half-Heusler LuPtSb (space group F-43m) (at 600 K) was studied in r2SCAN meta-GGA, where its 50% thermal conductivity accumulation frequency equals 54 cm⁻¹ and its 90% thermal conductivity accumulation frequency equals 125 cm⁻¹. The (001) surface of Sr2FeO3Br (space group P4/nmm) (ending in Br over Sr) was studied in r2SCAN+U+rVV10, where its scalar surface stress ½ Tr f (positive if tensile) equals 0.5 N/m. Within r2SCAN meta-GGA, CoS₂Zn (space group P4̄m2, tetragonal) is found to have a formation energy per atom of -0.74 eV atom⁻¹. the junction between AlN and Al₀.₃₇₅Ga₀.₆₂₅N, coherently strained to (0001)-oriented AlN was studied in HSE06 + spin-orbit coupling, where its conduction band offset E_c(second layer) − E_c(first layer) equals -0.971 eV, its theoretical band gap of the first layer equals 5.636 eV and its theoretical band gap of the second layer equals 4.133 eV. Rb2CeAu2Se4 (space group C2/m) was studied in r2SCAN+rVV10, where its shortest Au–Se bond length equals 2.58 angstrom, its shortest Ce–Se bond length equals 2.88 angstrom and its shortest Rb–Se bond length equals 3.40 angstrom. Within r2SCAN meta-GGA, Cu₂InRuY₄ (space group R3̄m, rhombohedral) is found to have an average volume of yttrium atoms by Bader partitioning of 16.5 Å^3, an average volume of ruthenium atoms by Bader partitioning of 31.1 Å^3, an average volume of copper atoms by Bader partitioning of 23.4 Å^3 and an average volume of indium atoms by Bader partitioning of 32.1 Å^3. Within HSE06 hybrid DFT, a copper-on-magnesium substitution (site 1 of 2) in clinoenstatite-type magnesium metagermanate (on 1 of 8 sublattice sites) is found to have a lattice constant a of 9.615 angstrom, a unit cell dimension b of 8.897 angstrom, a cell length c of 5.185 angstrom, an average bond length at the dopant site (6 nearest neighbors) of 2.097 angstrom and a volumetric strain based on volume per atom of -0.196 %. Sc₅Sn₃Zn (space group P6₃/mcm, hexagonal) was studied in r2SCAN meta-GGA, where its ε″ (interband, 0.5 eV) equals 48, its ε″ (interband, 0.75 eV) equals 30, its ε″ (interband, 1 eV) equals 21, its ε″ (interband, 1.25 eV) equals 22, its ε″ (interband, 1.5 eV) equals 24 and its ε″ (interband, 2 eV) equals 18. the AlAs(110)–VCoSi interface was studied in r2SCAN with HSE06 band edges (remark: this method failed its lab check), where its electron injection barrier equals 0.79 eV and its hole injection barrier equals 1.21 eV. 1T-zirconium diselenide (space group P3̄m1, trigonal) was studied in r2SCAN+D4, where its density equals 5.29 g/cc and its E_compound − E_competing phases equals -134 meV atom⁻¹. In the lab, it shows a density of 5.48 g/cm³ (hexagonal). Within HSE06 hybrid DFT, C₂₀H₂₄N₂O₁₀ (space group P1̄, triclinic) is found to have a theoretical band gap of 3.08 eV. Within r2SCAN+rVV10, CeCl₈CuK₂ (space group P1̄, triclinic) is found to have a formation energy per atom of -1.91 eV atom⁻¹. C₁₁H₁₃ON₄Cl (space group P1, triclinic) was studied in r2SCAN+rVV10, where its V_zz(O) equals 15.8 ×10²¹ V/m², its O-site field-gradient asymmetry parameter equals 0.90, its magnitude of C_Q(O) equals 9.81 MHz, its highest NQR transition frequency for O equals 2.64 MHz, its V_zz(Cl) equals 34.4 ×10²¹ V/m² and its Cl-site field-gradient asymmetry parameter equals 0.10. Within r2SCAN meta-GGA, the (1 1 0) surface plane of AlLi₈ (space group I4/mmm, tetragonal) is found to have a γ_surf of 0.49 J m⁻². Within r2SCAN meta-GGA, the (1 1 0) surface plane of FeGa₃Tc₂ (space group P4/mmm, tetragonal) is found to have an electron work function of 4.29 eV. Within r2SCAN+rVV10 and r2SCAN, LaRhTe (space group F-43m) (remark: signs depend on the cell's orientation) is found to have a piezoelectric charge coefficient d14 of 6.2 pC/N. the InAs(100)–NiAl interface was studied in r2SCAN with HSE06 band edges (remark: this method failed a lab check: a barrier's change between two contacts on one III–V crystal; this method failed a lab check: a barrier's change between two nitrides or other such compounds on Si or Ge), where its electron injection barrier equals -0.347 eV and its hole injection barrier equals 0.597 eV. CaFeO₆Pu (space group P3̄1c, trigonal) was studied in r2SCAN+U, where its E above hull equals 104 meV atom⁻¹ and its density equals 5.97 g/cc. Br₅Na₃Tl₂ (space group C2/m, monoclinic) was studied in HSE06 hybrid DFT, where its volume per atom equals 32.1 Å3/atom. Within r2SCAN meta-GGA, a complex of the gallium self-interstitial and an aluminum-on-gallium substitution in monoclinic gallium oxide is found to have a (+3/+1) charge transition level above the VBM of 2.71 eV. Within r2SCAN+U+rVV10, K3MnCl7 (space group P4/mbm) is found to have a ΔE to next VB (same spin) of 0.00 eV. BO₄Sb (space group I4₁/amd, tetragonal) (at T = 600 K) was studied in r2SCAN meta-GGA, where its κ_lat equals 11 W/(m·K), its κ_L (isotopically pure) equals 11 W/(m·K), its phonon thermal conductivity for a grain size of 100 nm equals 7.8 W/(m·K), its lattice component of thermal diffusivity equals 2.7 mm²/s, its C_V equals 3.94 MJ/(m³ K) and its heat-capacity-weighted anharmonic linewidth-to-frequency ratio in percent equals 2.3. The (1 1 0) surface plane of GaIrRhZn (space group F4̄3m, cubic) (4.2 Å thin film) was studied in PBEsol+DMFT, where its long-time d-shell moment in the paramagnet (maximum over sites) equals 0.154 Bohr magnetons, its maximum short-time (τ = 0) d-shell moment equals 1.151 Bohr magnetons and its quasiparticle mass enhancement 1/Z equals 1.117. Within the study of a defect (r2SCAN+rVV10, against HSE06's band edges), a silver-on-indium substitution in ordered In₀.₈₇₅Al₀.₁₂₅Sb (space group F4̄3m, cubic) is found to have a mid-gap defect formation energy in the most favourable chemical-potential limit of 1.28 eV and an E_form (lowest-energy defect site, midgap E_F, growth conditions favouring the defect) of 1.28 eV. Within HSE06 hybrid DFT, an aluminum-on-tellurium substitution in TeO₂ (tellurium dioxide) (space group Fdd2, orthorhombic) is found to have a (−1/−3) charge transition level above the VBM of 3.50 eV and a (−1/−3) charge transition level below the CBM of 0.90 eV. ZnFeGeO4 (space group P4122) was studied in r2SCAN+U, where its volume per atom equals 10.6 Å3/atom. Within rVV10, a sheet of PSc₂Te₂ (space group R3̄m, rhombohedral) (3-layer slab) is found to have an electron work function of 5.58 eV. Cu₁₄GeZn (space group Amm2, orthorhombic) was studied in HSE06 hybrid DFT, where its density of states N(E) averaged over approximately E_F ± 0.4 eV equals 0.230 states/eV per atom. Within r2SCAN meta-GGA, Bi3O2F5 (space group Pnma) is found to have a volume per atom of 14.7 Å3/atom. BHf₆Sb₂ (space group P6̄2m, hexagonal) was studied in r2SCAN meta-GGA, where its ε″ (interband, 3 eV) equals 11 and its ε″ (interband, 5 eV) equals 8.3. Within AM05, Fe₂MnNiPt₂ (space group P4/mmm, tetragonal) (remark: not the ground state) is found to have a magnetic moment per atom of 1.75 Bohr magnetons per atom. Within r2SCAN meta-GGA, GaPdPtZn (space group F4̄3m, cubic) is found to have a formation energy per atom of -0.61 eV atom⁻¹.